Formula; Space group; System; Theory; Remark; Result; experiment
orthorhombic BaAl2Te4; Cccm, #66; -; PET-OMAD-S (machine-learned potential); -; lowest optical phonon frequency at Γ (imaginary shown as negative) 26.03 cm⁻¹; -
monoclinic CoCu6; C2/m, #12; -; MACE-MPA-0 (machine-learned potential); -; lowest optical phonon frequency at Γ (imaginary shown as negative) 101.8 cm⁻¹; -
tetragonal ScNbMoGa; P4mm, #99; (110)-plane biaxial strain: -0.5%; HISS; -; lowest optical phonon frequency at Γ (imaginary shown as negative) 91.19 cm⁻¹; -
cubic FrCsPb2F6; Fm-3m, #225; (111)-plane biaxial strain: -1.6%; DFT (r2SCAN); -; lowest optical phonon frequency at Γ (imaginary shown as negative) -79.57 cm⁻¹; -
monoclinic Mg4NbBiN6; Cm, #8; -; DFT-PBEsol; -; "lowest optical phonon frequency at Γ (imaginary shown as negative) 121.3 cm⁻¹; average ε_∞ 6.358"; -
trigonal GaAl2N3; P3m1, #156; P = 4.5 GPa; DFT-PBEsol; -; "lowest optical phonon frequency at Γ (imaginary shown as negative) 142.9 cm⁻¹; orientation-averaged phonon thermal conductivity at 300 K 146.8 W/mK; in-plane (⊥ c) lattice thermal conductivity at 300 K 176.4 W/mK; lattice thermal conductivity in the c direction at 300 K 87.39 W/mK; isotopically pure lattice thermal conductivity κ_pure at 300 K, averaged over x, y and z 155.4 W/mK"; -
orthorhombic indium monosulfide; Fmm2, #42; -; rVV10; -; lowest optical phonon frequency at Γ (imaginary shown as negative) 39.33 cm⁻¹; -
trigonal TeSbBr; P3m1, #156; -; r2SCAN+D3(BJ); -; "lowest optical phonon frequency at Γ (imaginary shown as negative) 70.59 cm⁻¹; orientation-averaged phonon thermal conductivity at 300 K 1.948 W/mK; in-plane (⊥ c) lattice thermal conductivity at 300 K 2.576 W/mK; lattice thermal conductivity in the c direction at 300 K 0.693 W/mK; isotopically pure lattice thermal conductivity κ_pure at 300 K, averaged over x, y and z 1.958 W/mK"; -
CsTaOBrF3; P1; -; HSE06+D3(BJ); -; lowest optical phonon frequency at Γ (imaginary shown as negative) 58.57 cm⁻¹; -
monoclinic MgTiSiO5; Cc, #9; -; DFT (r2SCAN); -; "lowest optical phonon frequency at Γ (imaginary shown as negative) 85.81 cm⁻¹; average ε_∞ 3.903; direction-averaged n(0) 1.976"; -
beta-aluminum titanate; -; (100) in-plane biaxial strain of +1.5%, no out-of-plane cell relaxation; DFT (r2SCAN); -; "lowest optical phonon frequency at Γ (imaginary shown as negative) 134.0 cm⁻¹; average ε_∞ 3.866; direction-averaged n(0) 1.966"; unstrained Al2TiO5 (Cmcm): refractive index 2.025 (at 589 nm, least principal value)
monoclinic InAl2GaAsBi3; Pm, #6; P = 2 GPa; PET-MAD-S 1.6 (machine-learned potential); -; lowest optical phonon frequency at Γ (imaginary shown as negative) 23.38 cm⁻¹; -
triclinic K3LuBrCl5; P1, #1; cell parameters taken from Rb3LuBrCl5; DFT (r2SCAN); -; "lowest optical phonon frequency at Γ (imaginary shown as negative) 41.63 cm⁻¹; average ε_∞ 2.338; direction-averaged n(0) 1.529"; -
tetragonal ordered W2.5Mo0.5Al; P-4m2, #115; -; DFT-PBEsol; -; "lowest optical phonon frequency at Γ (imaginary shown as negative) 125.8 cm⁻¹; phonon contribution to the basal-plane electrical resistivity at 300 K 23.65 μΩ·cm; phonon-limited resistivity along the c axis at 300 K 21.25 μΩ·cm; total EPC strength λ 0.388; electron MFP at 300 K 6.088 nm"; -
cubic Cr2Co; Fd-3m, #227; -; hybrid DFT (HSE06); -; lowest optical phonon frequency at Γ (imaginary shown as negative) -286.1 cm⁻¹; -
Ca2InGaN2; P4mm; at 6 GPa; DFT (r2SCAN); -; lowest optical phonon frequency at Γ (imaginary shown as negative) 116.4 cm⁻¹; -
BaSrS2O8; R-3; at 5 GPa; PBEsol0+SOC; -; lowest optical phonon frequency at Γ (imaginary shown as negative) 61.93 cm⁻¹; -
tetragonal Zr3ZnIn2; P4/mmm, #123; -; MACE-MPA-0 (machine-learned potential); -; lowest optical phonon frequency at Γ (imaginary shown as negative) 68.78 cm⁻¹; -
Zr4PtGe; I422; -; DFT-PBEsol; -; "lowest optical phonon frequency at Γ (imaginary shown as negative) 89.35 cm⁻¹; phonon contribution to the basal-plane electrical resistivity at 300 K 98.12 μΩ·cm; phonon-limited resistivity along the c axis at 300 K 69.73 μΩ·cm; total EPC strength λ 0.595; electron MFP at 300 K 2.005 nm"; -
Mn2CoZn; P4mm; -; DFT (r2SCAN); doubtful: two programs disagree under PBEsol; lowest optical phonon frequency at Γ (imaginary shown as negative) 166.1 cm⁻¹; -
hexagonal Mg2LaHgP3; P6_3/mmc, #194; +2.4% strain along the [11-20] axis, no transverse cell relaxation; CHGNet 0.3.0 (machine-learned potential); -; lowest optical phonon frequency at Γ (imaginary shown as negative) 20.43 cm⁻¹; -
HfAl2Mn3; P4/mmm; -; hybrid DFT (HSE06); -; lowest optical phonon frequency at Γ (imaginary shown as negative) 110.9 cm⁻¹; -
orthorhombic Sc2InN3; Immm, #71; P = 5 GPa; PET-OMat-S (machine-learned potential); -; "lowest optical phonon frequency at Γ (imaginary shown as negative) 146.2 cm⁻¹; orientation-averaged phonon thermal conductivity at 300 K 14.56 W/mK; isotopically pure lattice thermal conductivity κ_pure at 300 K, averaged over x, y and z 14.57 W/mK"; -
CaPdAs2; Cmcm; -; DFT-PBEsol; -; lowest optical phonon frequency at Γ (imaginary shown as negative) 49.02 cm⁻¹; -